{"compound": "IrRuSrP2", "space_group": "I-4m2, no. 119", "method": "r2SCAN", "wavelength (dip in reflectance) [nm]": 470, "reflectance (dip in reflectance) [%]": 35}
{"compound": "VNi2Ir2", "space_group": "C2/m", "method": "r2SCAN", "absorption of a small sphere in water (400 to 700 nm) [μm²/μm³]": 7.0, "absorption of a small sphere in water (700 to 1350 nm) [μm²/μm³]": 2.9}
{"compound": "CaMg14Hf", "space_group": "P-6m2", "method": "r2SCAN", "unscreened plasma energy of free electrons [eV]": 3.81, "least unscreened plasma energy over polarisations [eV]": 3.39, "lowest plasmon [eV]": 11.08, "plasmonic quality −ε1/ε2 at 633 nm": 1.3, "sunlight absorbed by an opaque piece [%]": 20, "daylight through a 10 nm film [%]": 24}
{"compound": "P4/mmm MnPt(001) on Pbam Bi2Al4O9(001)", "method": "r2SCAN+rVV10 with HSE06 band edges", "remark": "this method failed a lab check: a barrier's change between two metals on one substrate", "electron barrier [eV]": 1.36, "hole barrier [eV]": 2.50}
{"compound": "Ni4CaSi2", "space_group": "P42/mnm, no. 136", "method": "HSE06", "density of states within about 0.4 eV of the Fermi level [states/eV per atom]": 0.375}
{"compound": "CeAu2In", "space_group": "Fm-3m", "method": "r2SCAN", "permittivity at 633 nm (ε1)": -7.7, "permittivity at 633 nm (ε2)": 10}
{"compound": "InAgY6", "space_group": "I4/mmm, no. 139", "method": "r2SCAN", "magnon bandwidth [meV]": 544, "fastest magnon speed [km/s]": 75}
{"compound": "Rh12NiMn3", "space_group": "P4/mmm, no. 123", "method": "r2SCAN", "net magnetic moment [μB per atom]": 0.06}
{"compound": "Fm-3m Co2FeAl(111) on P63mc CdBr2(0001) [4H polytype]", "method": "r2SCAN+rVV10", "shortest distance across [Å]": 2.46, "interface dipole [eV]": 0.0168}
{"compound": "SrNb6O16", "space_group": "Amm2", "system": "electrons", "method": "HSE06+SOC", "Seebeck coefficient at 300 K (doping 1e+18 per cm³) [μV/K]": -550, "Seebeck coefficient at 300 K (doping 1e+19 per cm³) [μV/K]": -357, "Seebeck coefficient at 300 K (doping 1e+20 per cm³) [μV/K]": -189, "Seebeck coefficient at 300 K (doping 1e+21 per cm³) [μV/K]": -37}
{"compound": "Ni3Mo4", "space_group": "P6/mmm, no. 191", "method": "r2SCAN, from the Fermi surface", "mean plasma frequency [eV]": 4.86}
{"compound": "VRh5Zn2", "space_group": "I4/mmm", "method": "r2SCAN", "bulk modulus [GPa]": 229}
{"compound": "ZrY4P5", "space_group": "I4/mmm, no. 139", "method": "r2SCAN", "unscreened plasma energy of free electrons [eV]": 3.25, "least unscreened plasma energy over polarisations [eV]": 2.56, "lowest plasmon [eV]": 16.83, "sunlight absorbed by an opaque piece [%]": 61, "daylight through a 10 nm film [%]": 39, "width of hyperbolic range [eV]": 0.00}
{"compound": "GaZn2AuBa", "space_group": "I4mm, no. 107", "method": "MACE-MPA-0 (machine-learned potential)", "elastic constant C44 [GPa]": 24.00, "Poisson's ratio (Hill average)": 0.330, "longitudinal speed of sound in a polycrystal [km/s]": 2.979, "transverse speed of sound in a polycrystal [km/s]": 1.502, "elastic Debye temperature [K]": 175.9}
{"compound": "Zn3BeSeS3", "space_group": "R3m, no. 160", "method": "DD-RSH-CAM", "computed band gap [eV]": 4.06}
{"compound": "Ac2SeH4", "space_group": "R-3m, no. 166", "system": "on the lattice of Ac2SH4", "method": "HSE06", "computed band gap [eV]": 3.56}
{"compound": "RbKNaSb", "space_group": "P-6m2", "method": "HSE06", "transverse speed of sound in a polycrystal [km/s]": 1.801, "elastic Debye temperature [K]": 174.0}
{"compound": "TlFeS2O8", "space_group": "R-3, no. 148", "method": "r2SCAN+U", "hole mass (in the ab plane) [m_e]": 6.0, "hole mass (along c) [m_e]": 7.0}
{"compound": "Sr2Au4GeSi3", "space_group": "P-4m2", "method": "r2SCAN", "elastic constant (C11) [GPa]": 132, "elastic constant (C12) [GPa]": 55.9, "elastic constant (C13) [GPa]": 76.2, "elastic constant (C33) [GPa]": 142, "elastic constant (C44) [GPa]": 29.6, "elastic constant (C66) [GPa]": 30.5}
{"compound": "Ge2SSe", "space_group": "Pmc21, no. 26", "system": "nanosheet, 1 layer", "method": "LDA", "cleavage energy [J/m²]": 0.49}
{"compound": "LaY3Se6", "space_group": "P21/m", "method": "strained cells' levels (r2SCAN, without spin-orbit coupling)", "electrons' deformation potential [eV]": 2.9}
{"compound": "GaNaFr2F6", "space_group": "Fm-3m, no. 225", "system": "on the lattice of Fr2NaInF6", "method": "HSE06+BSE", "binding energy of the lowest direct exciton [eV]": 1.399, "energy of the lowest bright exciton [eV]": 6.407, "refractive index at 589 nm with excitons": 1.595}
{"compound": "Ti2Ba3S7", "space_group": "I4/mmm, no. 139", "method": "HSE06", "volume [Å³ per atom]": 24.0}
{"compound": "V5Se2S6", "space_group": "C2/m, no. 12", "method": "r2SCAN", "electron density of states mass [m_e]": 2.6, "effective density of conduction states at 300 K [per cm³]": 1.1e+20, "distance to the next conduction band of its spin [eV]": 0.02, "distance to the conduction bottom of the other spin [eV]": 0.16, "hole mass [m_e]": 1.8, "hole density of states mass [m_e]": 2.7}
{"compound": "Bi2GeSe5", "space_group": "Pm, no. 6", "method": "r2SCAN+rVV10", "net magnetic moment [μB per atom]": 0.00}
{"compound": "lithium scandium bromide", "space_group": "C2, no. 5", "method": "r2SCAN+rVV10", "energy above hull [meV/atom]": 3, "cohesive energy [eV/atom]": 3.62, "density [g/cm³]": 3.74}
{"compound": "fcc Cu(110) on a trigonal Si3N4(10-10) substrate", "method": "r2SCAN+rVV10 with HSE06 band edges", "remark": "this method failed a lab check: a barrier's change between two metals on one substrate", "electron barrier [eV]": 3.87, "hole barrier [eV]": 2.28}
{"compound": "CaInN", "space_group": "P4/nmm", "method": "PBEsol", "remark": "without LO-TO splitting", "highest zone-center phonon frequency [cm⁻¹]": 635}
{"compound": "BiZr5", "space_group": "Cmmm, no. 65", "system": "(1 0 0) surface plane", "method": "r2SCAN", "surface energy [J/m²]": 1.41}
{"compound": "PbBaCl4", "space_group": "P4/mmm, no. 123", "system": "neutral lead vacancy, 24-atom cell", "method": "mTASK", "computed widest gap near the Fermi level [eV]": 5.742, "computed gap between filled and empty levels [eV]": 0.000}
{"compound": "Ba3SrI8", "space_group": "I4/mmm", "method": "r2SCAN+rVV10", "energy above hull [meV/atom]": 43, "cohesive energy [eV/atom]": 3.70, "density [g/cm³]": 4.60, "formation energy with spin-orbit coupling [eV/atom]": -1.998}
{"compound": "Sn6ZnMg5Sb12", "space_group": "I-4, no. 82", "method": "r2SCAN", "formation energy [eV per atom]": -0.19}